MgO (magnesia), $\mathrm{C_{Mg}}$ center, under the most favorable growth conditions for the defect | r²SCAN with HSE06 band edges (remark: further charges may be stable) | formation energy with Fermi level at valence band top (charge +1) 2.67 eV | formation energy with Fermi level at valence band top (charge 0) 6.59 eV | formation energy with Fermi level at valence band top (charge -1) 11.42 eV | formation energy with Fermi level at valence band top (charge -2) 16.11 eV | formation energy with Fermi level at valence band top (charge -3) 22.84 eV
α-aluminium phosphate, $\mathrm{F_{O}}$ center, 6c site (0.12, 0.71, 0.27), most favorable growth conditions for this defect | r²SCAN with HSE06 band edges | formation energy with Fermi level at valence band top (charge +1) -2.05 eV | formation energy with Fermi level at valence band top (charge 0) 2.59 eV | formation energy with Fermi level at valence band top (charge -1) 7.00 eV
double perovskite barium indium tantalate, $\mathrm{Va_{O}}$ center, under the most favorable growth conditions for the defect | r²SCAN with HSE06 band edges (remark: further charges may be stable) | formation energy with Fermi level at valence band top (charge +2) -4.32 eV | formation energy with Fermi level at valence band top (charge +1) -1.34 eV | formation energy with Fermi level at valence band top (charge 0) 1.73 eV | formation energy with Fermi level at valence band top (charge -1) 6.84 eV | formation energy with Fermi level at valence band top (charge -2) 12.14 eV
AsBiSe$_{3}$ (R3m), $\mathrm{Va_{Se}}$ center, 3a site (0, 0, 0.82), most favorable growth conditions for the defect | r²SCAN+rVV10 with HSE06 band edges (remark: further charges may be stable) | formation energy with Fermi level at valence band top (charge +2) -0.74 eV | formation energy with Fermi level at valence band top (charge 0) 0.68 eV